ReSi on AlGaN2(0001) by r2SCAN with HSE06 band edges (remark: this method failed its lab check) → electron barrier 0.99 eV, hole barrier 3.20 eV
P-6m2 MoP (10-10) contact on Ia-3 Sc2O3 (100) by r2SCAN+rVV10 with HSE06 band edges (remark: this method failed a lab check: a barrier's change between two metals on one substrate) → electron barrier 1.98 eV, hole barrier 3.70 eV